hexagonal Cu<sub>2</sub>GaFeO<sub>4</sub> in P-6m2, no. 187, +2.25% [1-100]/[0001] shear strain
functional: DFT-HSE06
highest spin moment of any atom: 4.171 μB
energy relative to the unstrained structure: 0.458 meV/atom
shearing stress (τ): 0.584 GPa

orthorhombic ZrFeS<sub>2</sub> in Pmma, no. 51
functional: DFT-HSE06
remark: not the ground state
highest spin moment of any atom: 3.134 μB

tetragonal samarium oxybromide (SmOBr) in P4/nmm, no. 129
functional: r2SCAN+D3(BJ)
highest spin moment of any atom: 4.878 μB

cubic CoV in Pm-3m, no. 221
functional: r2SCAN+SOC
highest spin moment of any atom: 1.515 μB
highest atom-resolved orbital moment m<sub>L</sub> in absolute value: 0.041 μB

beta-cobalt tetraborate, ferromagnetic (001) sheets with alternating magnetization
functional: DFT-PBEsol
highest spin moment of any atom: 2.477 μB
ΔE vs. the FM-initialized calculation: -2.73 meV per Co atom

cubic Ni<sub>4</sub>SnSiO<sub>8</sub> in F-43m, no. 216, at a pressure of 8 GPa
functional: PBEsol+SOC
highest spin moment of any atom: 1.537 μB
highest atom-resolved orbital moment m<sub>L</sub> in absolute value: 0.136 μB